Computed values

GGA-PBE run on α-TiAu finished: ρ_calc = 11.85 g/cc, decomposition energy (negative if stable) = -16 meV per atom, cohesive energy E_c = 4.61 eV per atom, electronic DOS g(E_F) = 0.53 per eV per atom
r²SCAN+U run on monoclinic CaLa₂FeO₆ in No. 12 finished: spin polarisation of the current along its most favourable direction = 0.0 %, maximum altermagnetic splitting ΔE_max = 0.00 eV, mean altermagnetic band splitting = 0.000 eV
DD-r²SCANH with spin-orbit coupling run on antiferroelectric Pb₂MgWO₆ finished: difference between the lowest direct and fundamental band gaps (E_dir − E_g) in DD-r2SCANH = 0.00 eV
r²SCAN run on α′-Ga₂S₃ in No. 9 finished: r2SCAN-calculated ε_inf = 5.47 [experiment: Ga2S3 (γ, F-43m): electronic permittivity = 5.8 (298 K, infrared reflectivity)]
GGA-PBEsol run on tetragonal MgCdTe₂ in No. 115 finished: speed of sound (longitudinal, polycrystalline) = 3.393 km s⁻¹, transverse wave speed c_T in a polycrystalline solid = 1.615 km s⁻¹, Debye temperature derived from elastic moduli = 167.3 K
the Bethe-Salpeter equation (on r²SCAN's bands) run on monoclinic KHS in No. 11 finished: BSE-calculated electron–hole binding energy of the lowest-lying spin-singlet exciton = 1.254 eV, energy offset ΔE of the lowest optically bright exciton from the lowest singlet state = 76 meV, total oscillator strength f_tot of the first bright exciton = 0.16 per nm³, singlet–triplet exchange splitting of the lowest exciton = 652.6 meV
LDA run on cubic NbFeAs in No. 216 finished: hole eff. mass (directional harmonic avg.) = 0.879 m_0, Voigt–Reuss–Hill shear modulus = 107.1 GPa, modulus of elasticity (Hill average) = 276.2 GPa, second-order elastic constant C11 = 372.5 GPa, second-order elastic constant C12 = 141.6 GPa
r²SCAN run on GeSb2Te4 in I-4m2 finished: a = 6.079 Å, c-axis length = 12.04 Å, ρ_calc = 6.169 g/cc, average nearest-neighbor distance = 3.008 Å [experiment: GeSb2Te4 (stable, layered, R-3m): density = 6.467 g/cm³ (calculated from lattice parameters)]
GGA-PBEsol run on hcp Li (remark: doubtful) finished: lowest zone-centre optic mode frequency (negative when imaginary) = 107.6 cm-1
r²SCAN+D4 run on monoclinic NO₃Br in No. 11 finished: ΔE_f = -0.05 eV per atom
PBE+D3(BJ) run on rhombohedral InSbTe₃ in No. 160, free-standing 2D crystal, number of layers: 1 finished: cleavage energy E_cl = 0.46 J m-2
GGA-PBE run on monoclinic ZrO2 in P21/c, (010) surface, 5.2 Å film finished: VBM depth below vacuum = 3.84 eV